1. monoclinic Sc3Hf2Co2 (space group #12): r2SCAN 3d orbital population per Sc atom (occupied states) 1.9, occupied Sc 3d band centre relative to EF -1.48 eV, 5d orbital population per Hf atom (occupied states) 3.1, occupied Hf 5d band centre relative to EF -1.68 eV, 3d orbital population per Co atom (occupied states) 7.9, occupied Co 3d band centre relative to EF -2.00 eV
2. hexagonal lanthanum indium oxide (space group #194): r2SCAN in-plane (ab) hole effective mass 3.4 m0, hole effective mass along c 2.7 m0
3. Ca2HfO4 (space group Pbca): r2SCAN electron Fröhlich coupling constant 2.93, binding energy of the electron polaron 216 meV, electron polaron effective mass 1.8 m0, mean polar LO phonon energy 71 meV
4. Sb2S0.75Se2.25 (space group #62), chemically disordered alloy: HSE06 computed Eg^SOC 1.50 eV, computed Eg^dir 1.69 eV, computed band gap bowing parameter 0.15 eV
5. monoclinic Ca4Ir2Zn3 (space group #12): r2SCAN average Ca Bader charge 1.24 e, average Ir Bader charge -1.83 e, average Zn Bader charge -0.43 e
6. Rb2CuP (space group Cmcm): r²SCAN+rVV10 energy above hull (E_hull) 0.0 meV atom⁻¹, cohesive energy Ec 2.73 eV per atom, ρ 3.88 g/cc
7. film of CsCl-type HoRh(110) on cubic CdF2(111): r²SCAN+rVV10 (remark: this method failed a lab check: work of separation) work of separation (WoS) 2.00 J/m²
8. amorphous W–Hf–B (52 at.% W, 8 at.% Hf and 40 at.% B): r2SCAN (remark: a learned potential made the glass; not converged) Seebeck coefficient at room temperature -4.3 μV K⁻¹
9. monoclinic Y2Mg3Zn2 (space group #12): r2SCAN resistivity × MFP, worst axis 20.5 ×10⁻¹⁶ Ω m²
10. rhombohedral Cs3La3US8 (space group #166): r²SCAN+rVV10 in-plane (ab) hole effective mass 2.2 m0, hole effective mass along c 26 m0
11. tetragonal ordered Ge0.25Si0.75 (space group #115), pressurized to 3 GPa: PBEsol (remark: doubtful) κl,avg (300 K) 63.44 W/(m·K), lattice thermal conductivity perpendicular to the c axis at room temperature 68.48 W/(m·K), c-axis κ_lat at room temperature 53.36 W/(m·K), average κL at room temperature (isotopically pure) 70.42 W/(m·K) [measured: Ge0.25Si0.75 (alloy, amorphous): thermal conductivity 0.76 W/(m K) (298 K, cross-plane, sputtered film), thermal conductivity 0.76 W/(m K) (298 K, sputtered film, out-of-plane), thermal conductivity 0.76 W/(m K) (film, differential 3-omega)]
12. monoclinic Cs5PaS5 (space group #5): r²SCAN+rVV10 density of states effective mass for electrons 18 m0, NC (300 K) 1.9e+21 cm⁻³, energy difference between the first and second conduction bands 0.03 eV, mh 4.2 m0, hole DOS effective mass 9.8 m0, valence-band effective DOS at room temperature 7.7e+20 cm⁻³
13. monoclinic EuGdAgTe3 (space group #11): r²SCAN+rVV10 Te 5p partial density of states at the Fermi level per eV per Te atom 0.005
14. MgNb2Ni3 (space group P4/mmm), +1.6% biaxial strain in the (001) plane: PBEsol V/N 13.9 Å³/atom
15. cubic Na3PSe4 (space group I-43m): r2SCAN (remark: without LO-TO splitting) highest phonon wavenumber at q = 0 (without LO–TO splitting) 411 cm⁻¹
16. monoclinic Pb3CdSeTe3 (space group #8), biaxial ε∥ = +1%, (001) plane: r2SCAN longest Cd bond length in the first coordination shell 3.755 angstrom, lattice strain perpendicular to the (001) planes -0.938 %
17. triclinic ordered Hf0.75Ti0.25O2 (space group #2), neutral Hf monovacancy (VHf), Hf-rich chemical potentials, position 2i, (x, y, z) = (0.22, 0.29, 0.48): r2SCAN unrelaxed defect formation energy 18.86 eV
18. monoclinic HfSnS4 (space group #11), 2D form, 1 layer thick: HSE06+D3 cleaving energy 0.22 J/m²
19. tetragonal Ba2Cu2TeSF2 (space group #99): r2SCAN band-gap shift per unit pressure -11.6 meV/GPa, computed V(dE_g/dV) 0.68 eV, computed dE_g^dir/d ln V 0.68 eV, bulk modulus 58.3 GPa
20. rhombohedral Pt6ZnGa8 (space group #148): r2SCAN interband ε2 at 0.5 eV 34, interband ε2 at 0.75 eV 24, interband ε2 at 1 eV 14, interband ε2 at 1.25 eV 12, interband ε2 at 1.5 eV 9.3, interband ε2 at 2 eV 15
21. rhombohedral NaH6TeO6F (space group #146), evaluated at temperature T = 300 K: r²SCAN+rVV10 3rd-order/2nd-order force ratio in percent for thermal displacements with classical statistics 20, four-phonon scattering as a percentage of all scattering of heat-carrying phonons 14, percentage of lattice thermal conductivity from wave-like tunnelling 15
22. monoclinic BaCO3 (space group P21/m): HSE06 computed Eg^dir 6.38 eV, computed Eg^SOC 6.26 eV, ρ 4.13 g/cc, energy relative to competing phases 11 meV atom⁻¹ [measured: BaCO3 (Pnma): density 4.3 g/cm³ (288 K)]
23. rhombohedral CaSnS3 (space group #148): r2SCAN zz component of the S electric-field-gradient tensor in its principal axis system -10.5 ×10²¹ V/m², EFG asymmetry parameter η at the S site 0.71, abs(CQ) for S 17.5 MHz, highest nuclear quadrupole resonance frequency of sulfur 9.48 MHz
24. Ta5NbRu2 (space group I4/mmm): r2SCAN computed VBM–CBM gap 0.00 eV
25. In3Ag2Co2Sb3 (space group P3m1): OFR2 computed VBM–CBM gap 0.00 eV
26. IrPS (space group P213), N on S's site, in the growth that favours it most: r²SCAN with HSE06 band edges formation energy with the Fermi level at midgap 2.20 eV
27. Sr3Ga2O6 (space group I4/mmm), (103) surface, ending in 2 O over Ga and Sr and, on the other side, ending in O over Sr: r2SCAN averaged surface energy E_surf 1.15 J/m², height of occupied surface states above the valence-band maximum (VBM) 0.89 eV, surface LUMO depth below the bulk conduction band minimum 0.41 eV, mean direction-averaged surface stress (tensile positive) 1.2 N/m
28. triclinic TeSe (space group #1), F incorporated on the Se sublattice (FSe), 1a position (0.5, 0.23, 0.68), optimal growth conditions for forming this defect: r²SCAN+rVV10 with HSE06 band edges energy of formation for net charge +1 with the electron chemical potential at the VBM 0.70 eV, energy of formation for net charge 0 with the electron chemical potential at the VBM 1.14 eV, energy of formation for net charge -1 with the electron chemical potential at the VBM 1.68 eV
29. monoclinic Gd2CoSi2 (space group #12): r2SCAN interband ε2 at 0.5 eV 26, interband ε2 at 0.75 eV 27, interband ε2 at 1 eV 24, interband ε2 at 1.25 eV 21, interband ε2 at 1.5 eV 19, interband ε2 at 2 eV 16
30. orthorhombic Rb2CaMgSb2 (space group #46): HSE06 computed VBM–CBM gap 1.87 eV
31. orthorhombic TaCr2Pt8 (space group #71): r2SCAN net magnetic moment μ 0.00 Bohr magnetons per atom
32. single-layer GeS contacted by Ti2CCl2: r²SCAN+rVV10 with HSE06 band edges (remark: this method failed a lab check: a barrier's change between two contacts, against spectra) n-type barrier height 1.56 eV, p-type barrier height 0.839 eV